SrLaAgS3 (Pnma); HSE; calculated minimum direct band gap: 2.57 eV; calculated fundamental gap including spin–orbit effects: 2.55 eV
film of Pa(101) (I4/mmm) on Rb2Te(111) (Fm-3m); r2SCAN+rVV10 (remark: this method failed a lab check: work of separation); interfacial work of separation: 0.40 J/m2
MgAgCl3 (P-31m); GGA-PBEsol; calculated smallest direct gap: 3.169 eV
antiperovskite lithium oxybromide (Pm-3m); r²SCAN; Li-site Vzz: -0.61 ×10²¹ V/m²; (Vxx − Vyy)/Vzz at the Li site: 0.00; magnitude of CQ(Li): 0.591 MHz; highest pure quadrupole resonance frequency of lithium: 0.296 MHz; O-site Vzz: 0.00 ×10²¹ V/m²; Br-site Vzz: 0.00 ×10²¹ V/m²
Cd2OSe (Pnma); r²SCAN; ρ_calc: 6.53 g/cc
chalcopyrite silver gallium selenide; r²SCAN; Ag-site Vzz: 4.61 ×10²¹ V/m²; (Vxx − Vyy)/Vzz at the Ag site: 0.00; Ga-site Vzz: -0.039 ×10²¹ V/m²; (Vxx − Vyy)/Vzz at the Ga site: 0.00; magnitude of CQ(Ga): 0.160 MHz; highest pure quadrupole resonance frequency of gallium: 0.080 MHz
Hf6N9Sc8 (R-3m); r²SCAN; ρ_calc: 8.15 g/cc; E_compound − E_competing phases: 25 meV/atom; E_coh: 6.63 eV/atom; DOS at the Fermi level: 0.17 per eV per atom
BaMgO6Pt2 (Amm2); MACE-MPA-0 (machine-learned potential); lowest zone-center optical phonon frequency (negative if imaginary): 80.74 cm-1
GaPt2SrTi (I-4m2), (001) in-plane biaxial strain of -1.5%; LDA; volume: 18.9 Å3/atom
nickel germanate (Ni2GeO4) (Fd-3m), (100)-oriented surface, atoms: as cut; r2SCAN+U+rVV10; surface semilocal ionization energy: 6.86 eV; surface EA (semi-local DFT): 4.05 eV
Ga2Mg4Y (Cmmm); r²SCAN; elastic stiffness C11: 86.5 GPa; elastic stiffness C12: 32.5 GPa; elastic stiffness C13: 42.9 GPa; elastic stiffness C22: 98.9 GPa; elastic stiffness C23: 36.1 GPa; elastic stiffness C33: 81.7 GPa
Al2BRu2Y (P4/mmm); r²SCAN; unscreened plasma energy ħω_pl: 3.9 eV; vF,rms: 0.47 ×10⁶ m/s; sum of the spin-up and spin-down DOS at the Fermi energy: 0.42 per eV per atom; electron-phonon coupling strength: 0.38; λtr: 0.39; phonon energy at which the cumulative transport electron-phonon coupling reaches half its total: 16 meV